Computed values

At the r²SCAN level, Hg2Ge2PAs3 [C2] shows a conventional cell volume of 789.0 Å³ and a number of formula units Z of 4.
According to GGA-PBE, BaTi3O6 [P4/mmm] has a conventional cell volume of 121.6 Å³ and a number of formula units Z of 1.
According to PET-OMat-S (machine-learned potential), Ga3CuPd4Ce2 [P-4m2] has a conventional cell volume (Z = 1) of 189.3 Å³.
According to optB86b-vdW, AgTlTe2 [I-4m2] has a cell volume of 232.7 Å³, a number of atoms in the cell of 8 and a volume per atom of 29.09 Å³.
According to GGA-PBEsol, Al4Ni5Sc [P4/mmm] has a unit cell volume of 123.9 Å³ and a number of formula units Z of 1.
At the r2SCAN+U+rVV10 level, AlTiSe3 [P21/m] shows a cell volume of 233.8 Å³ and a number of formula units Z of 2.
At the SevenNet-l3i5 (machine-learned potential) level, Ge3SSeTe [P3m1] (remark: doubtful: it relaxed to a cell whose proportions differ from the given one's by over 8%) shows a volume of the unit cell (Z = 1) of 149.0 Å³.
At the PBE+D3(BJ)-ATM level, NbCu3Se3S [R3m] shows a volume of the conventional unit cell (hexagonal axes) of 513.5 Å³ and a number of formula units Z of 3.
According to PET-MAD-S 1.6 (machine-learned potential), Ga2InYN4 [Pmmm] has a unit-cell volume of 93.74 Å³ and a number of atoms in the cell of 8.
At the SevenNet-0 (machine-learned potential) level, Cd3F2Br4 [I4/mmm] shows a cell volume (Z = 2) of 565.4 Å³.
According to GGA-PBEsol, rock-salt ScP [Fm-3m] has a cell volume of 145.1 Å³ and a number of formula units Z of 4.
At the PET-OMAD-S+D3(BJ) (machine-learned potential) level, diantimony tritelluride (Sb2Te3) [P-3m1] shows a unit cell volume of 150.4 Å³ and a number of formula units Z of 1.
According to revTPSS, Cr3PtN [Pm-3m] (remark: not the ground state; doubtful) has a cell volume (Z = 1) of 54.86 Å³.
At the MACE-MPA-0 (machine-learned potential) level, Li4Ag3InS4 [P-43m] shows a unit cell volume of 240.5 Å³, a number of formula units Z of 1 and a volume per atom of 20.04 Å³.
At the HSE level, GaPt2PdSc4 [R-3m] shows a unit cell volume (hexagonal axes, Z = 3) of 433.8 Å³.
According to r2SCAN+U, barium nickel diphosphate (BaNiP2O7) [P-1] has a cell volume of 285.8 Å³ and a number of atoms in the cell of 22.
At the N12 level, Cu3Pd [I4/mmm] shows a cell volume V (Z = 2) of 99.81 Å³.
At the rVV10 level, SbSe2 [R-3m] (remark: doubtful: it relaxed to a cell whose proportions differ from the given one's by over 8%) shows a volume of the conventional unit cell (hexagonal axes) of 491.5 Å³ and a number of atoms in the cell of 18.
According to GGA-PBEsol, MoGeAs [P4/nmm] has a unit-cell volume (6 atoms) of 95.57 Å³.
At the GFN1-xTB (tight binding) level, ScGa3In4N8 [Pm] shows a volume of the conventional unit cell of 219.7 Å³ and a number of formula units Z of 1.
According to DFT-LDA, TiHfS4 [Imma] has a cell volume V of 471.1 Å³, a number of formula units Z of 4 and a volume per atom of 19.63 Å³.
At the r²SCAN level, Al4YLa [F-43m] shows a unit cell volume of 512.9 Å³ and a number of formula units Z of 4.
At the r2SCAN+rVV10 level, Ti2O3(TeO3) [P21] shows a unit-cell volume of 216.9 Å³ and a number of formula units Z of 2.
According to HSE, V2Au [C2/m] has a volume of the unit cell (12 atoms) of 174.1 Å³ and a volume per atom of 14.51 Å³.
At the r2SCAN+U level, Mn3NiNd4O12 [P-1] shows a volume of the conventional unit cell (20 atoms) of 234.0 Å³.